## NiPtRuW (space group I4̄m2, tetragonal)
DFT-PBEsol results
formation energy: -0.17 eV atom⁻¹

## BrCl₅Cs₂Re (space group I4mm, tetragonal)
r2SCAN+rVV10 results
V/N: 30.0 Å³ per atom

## In₃LiRh₄ (space group I4/mmm, tetragonal)
DFT-r2SCAN results
formation energy: -0.48 eV atom⁻¹

## fluorite-type cobalt disilicide (space group Fm3̄m, cubic)
DFT-r2SCAN results
ρ(300 K): 9.0 uOhm cm
experiment: resistivity = 17.25 μΩ cm

## Cd₃I₃Sb (space group Pm, monoclinic)
DFT (LDA) results
remark: doubtful: it includes the strain energy of another functional's geometry
formation energy: -0.51 eV atom⁻¹

## As₄Si₁₁ (space group C2/m, monoclinic), (001) surface
DFT-r2SCAN results
remark: may be polar
γ_surf: 0.98 J/m2

## FeTe₃Ti (space group P2₁/m, monoclinic)
DFT-r2SCAN results
Weiss temperature: -269 K

## ordered Cd₀.₇₅Zn₀.₂₅S₀.₂₅Te₀.₇₅ (space group R3m, rhombohedral), (112̄0) surface, 11.0 Å film
HSE12 results
theoretical band gap: 2.35 eV